Simulation summary

BaSc2Te4 (Pnma), N on Te's site, site 4c at 0.09 0.25 0.57, in the growth that favours it most
functional: r2SCAN+rVV10 with HSE06 band edges
defect formation energy E^f for a mid-gap Fermi level: 1.63 eV

Ba₂ZnBi₂ (Ibam, no. 72), Li on the Zn site (Li_Zn), at the chemical potential limit most favorable to the defect
functional: r2SCAN+rVV10 with HSE06 band edges
defect formation energy E^f for a mid-gap Fermi level: -0.10 eV

M-LiTa₃O₈, O vacancy (V_O), 8f position, fractional coordinates 0.15, 0.05, 0.06, synthesis conditions most favouring the defect
functional: r2SCAN with HSE06 band edges
remark: further charges may be stable
defect formation energy E^f for a mid-gap Fermi level: -0.89 eV

Na₂CuH₃ (Cmce, no. 64), Co on the Cu site (Co_Cu), Δμ from equilibrium with the host's decomposition products
functional: r2SCAN with HSE06 band edges
defect formation energy E^f for a mid-gap Fermi level: 1.50 eV

spinel ZnIn2O4 (Fd-3m), Zn on In's site, in the growth that favours it most
functional: r2SCAN with HSE06 band edges
defect formation energy E^f for a mid-gap Fermi level: 1.40 eV

MgZn₂S₃ (Imm2, no. 44), S self-interstitial (Sᵢ), at the chemical potential limit most favorable to the defect
functional: r2SCAN with HSE06 band edges
remark: further charges may be stable
defect formation energy E^f for a mid-gap Fermi level: 1.79 eV

RbAg₃S₂ (C2/m, no. 12), F on the S site (F_S), Wyckoff 4i, x = 0.2, y = 0, z = 0.7, growth conditions giving the defect its lowest formation energy
functional: r2SCAN with HSE06 band edges
defect formation energy E^f for a mid-gap Fermi level: 1.52 eV

Ca₅ZnO₆ (C2/m, no. 12), Ni on the Zn site (Ni_Zn), at the chemical potential limit most favorable to the defect
functional: r2SCAN with HSE06 band edges
defect formation energy E^f for a mid-gap Fermi level: 0.00 eV

rosiaite-type calcium metaantimonate, O vacancy (V_O), at the chemical potential limit most favorable to the defect
functional: r2SCAN with HSE06 band edges
defect formation energy E^f for a mid-gap Fermi level: 1.76 eV

Bi₃InSe₆ (R3m, no. 160), Bi vacancy (V_Bi), Wyckoff 3a (0, 0, 0), at the chemical potential limit that most favors the defect
functional: r2SCAN+rVV10 with HSE06 band edges
defect formation energy E^f for a mid-gap Fermi level: 0.69 eV

LaPS (Pnma), F on S's site, site 4c at 0.01 0.25 0.31, in the growth that favours it most
functional: r2SCAN with HSE06 band edges
remark: further charges may be stable
defect formation energy E^f for a mid-gap Fermi level: 0.42 eV

MgHgSi2P4 (I-4), Mg on Hg's site, in the growth that favours it most
functional: r2SCAN with HSE06 band edges
defect formation energy E^f for a mid-gap Fermi level: -0.05 eV

LaCuS2 (P21/c), S vacancy, site 4e at 0.42 0.12 0.72, in the growth that favours it most
functional: r2SCAN with HSE06 band edges
remark: further charges may be stable
defect formation energy E^f for a mid-gap Fermi level: 2.67 eV

Ag2ZnSnTe4 (I-4), Sn on Zn's site, in the growth that favours it most
functional: r2SCAN+rVV10 with HSE06 band edges
remark: further charges may be stable
defect formation energy E^f for a mid-gap Fermi level: 1.18 eV

Bi₆Ti₃TeO₁₈ (P1, no. 1), Ti vacancy (V_Ti), Wyckoff 1a (0.36, 0.04, 0.78), at the chemical potential limit that most favors the defect
functional: r2SCAN with HSE06 band edges
defect formation energy E^f for a mid-gap Fermi level: 2.94 eV

RbBS₃ (P2₁/c, no. 14), O on the S site (O_S), Wyckoff 4e, fractional coordinates (0.06, 0.7, 0.87), defect formation energy minimized over allowed chemical potentials
functional: r2SCAN with HSE06 band edges
remark: further charges may be stable
defect formation energy E^f for a mid-gap Fermi level: 0.68 eV

ZnSn₂O₅ (Cmcm, no. 63), Zn vacancy (V_Zn), at the chemical potential limit most favorable to the defect
functional: r2SCAN with HSE06 band edges
remark: further charges may be stable
defect formation energy E^f for a mid-gap Fermi level: 3.40 eV

ordered ZnSe₀.₅S₀.₅ (P3m1, no. 156), Se-on-S antisite (Se_S), at the chemical potential limit most favorable to the defect
functional: r2SCAN with HSE06 band edges
defect formation energy E^f for a mid-gap Fermi level: -0.01 eV

BaSiN₂ (Cmce, no. 64), Si-on-N antisite (Si_N), 8f position, fractional coordinates 0, 0.1, 0.42, synthesis conditions most favouring the defect
functional: r2SCAN with HSE06 band edges
remark: further charges may be stable
defect formation energy E^f for a mid-gap Fermi level: 4.30 eV

CdIn₄P₄Se (R3m, no. 160), Cd vacancy (V_Cd), at the chemical potential limit most favorable to the defect
functional: r2SCAN+rVV10 with HSE06 band edges
remark: further charges may be stable
defect formation energy E^f for a mid-gap Fermi level: 1.76 eV

WSb₂O₆ (P1̄, no. 2), Sb vacancy (V_Sb), Wyckoff 2i, x = 0.42, y = 0.37, z = 0.33, growth conditions giving the defect its lowest formation energy
functional: r2SCAN with HSE06 band edges
defect formation energy E^f for a mid-gap Fermi level: 3.82 eV

SrY₂S₄ (Pnma, no. 62), F on the S site (F_S), Wyckoff position 4c at (0.48, 0.25, 0.28), growth conditions giving the defect its lowest formation energy
functional: r2SCAN with HSE06 band edges
defect formation energy E^f for a mid-gap Fermi level: -0.41 eV

AgBi₂InS₅ (Cmc2₁, no. 36), Mg on the In site (Mg_In), at the chemical potential limit most favorable to the defect
functional: r2SCAN with HSE06 band edges
remark: further charges may be stable
defect formation energy E^f for a mid-gap Fermi level: -0.13 eV

CuPt-ordered In₀.₅Ga₀.₅P, In vacancy (V_In), at the chemical potential limit most favorable to the defect
functional: r2SCAN with HSE06 band edges
defect formation energy E^f for a mid-gap Fermi level: 2.18 eV